With r²SCAN, we obtain for La2CoPdN [P4/mmm] a principal component of the electric field gradient at the lanthanum site of -25.9 ×10²¹ V/m², an EFG asymmetry parameter η at the La site of 0.12, an absolute value of the nuclear quadrupole coupling constant of lanthanum of 129 MHz, a highest zero-field quadrupole resonance frequency of the La nuclei of 27.6 MHz, a principal component of the electric field gradient at the cobalt site of -8.41 ×10²¹ V/m² and an EFG asymmetry parameter η at the Co site of 0.16.
With HSE06 with spin–orbit coupling, we obtain for conduction electrons in Ag3Hg2In3Te8 [P-4] a thermopower at 600 K for a doping level of 1e+18 cm⁻³ of -234 μV K⁻¹ and a thermopower at 600 K for a doping level of 1e+19 cm⁻³ of -95 μV K⁻¹.
Calculations on electrons in WGe2 [Pnma] with r²SCAN with spin–orbit coupling (remark: The undoped crystal's own electrons and holes change the coefficient by 10 μV/K or more up to 10²⁰ per cm³ at 300 K, up to 10²¹ at 600 K and up to 10²¹ at 900 K, and the second set's often at heavier doping and lower temperature too. Those values, of which some even have their sign reversed, hang on the overlap, and on giving electrons and holes the same relaxation time. HSE06 gives these bands no gap) yield a thermopower at 300 K for a doping level of 1e+21 cm⁻³ of -18 μV K⁻¹.
Calculations on Rb2LiNF6 [Fm-3m] with HSE yield a calculated band-gap energy of 4.09 eV.